DFT results

We ran r2SCAN meta-GGA on PmCu$_2$BS$_4$ [I-42m, no. 121] and found that its volume of the conventional unit cell is 270.1 Å³, its number of atoms in the cell is 16 and its volume per atom is 16.88 Å³. When GdAuGe$_3$ [Cmmm, no. 65] is calculated with PBE+U, the volume of the conventional unit cell (20 atoms) is 434.2 Å³. We ran r²SCANh on CaMg15C8 [F-43m] and found that its volume of the conventional unit cell is 1312 Å³, its number of atoms in the cell is 96 and its volume per atom is 13.67 Å³. We ran MACE-MPA-0 (machine-learned potential) on Sr$_6$S$_5$Se [C2/m, no. 12] and found that its volume of the conventional unit cell is 681.7 Å³ and its number of formula units Z is 2. We ran SevenNet-l3i5 (machine-learned potential) on Sr$_2$ScTaO$_6$ [Pmm2, no. 25] and found that its volume of the conventional unit cell is 137.1 Å³ and its number of atoms in the cell is 10. We ran r2SCAN meta-GGA on B-type samaria and found that its volume of the conventional unit cell is 450.0 Å³ and its number of atoms in the cell is 30. When Ga$_3$PAs$_2$ [I-4m2, no. 119] is calculated with LAK, the volume of the conventional unit cell (Z = 2) is 274.8 Å³. We ran SevenNet-l3i5 (machine-learned potential) on RbCuO [I4/mmm, no. 139] and found that its volume of the conventional unit cell (24 atoms) is 541.5 Å³ and its volume per atom is 22.56 Å³.